With HSE06, we obtain for Pd3Te4 (space group Fd-3m) a calculated band gap of 0.00 eV. Measurements on Pd1.5Te2 (alloy) find a band gap of 0 eV (a metal, no gap).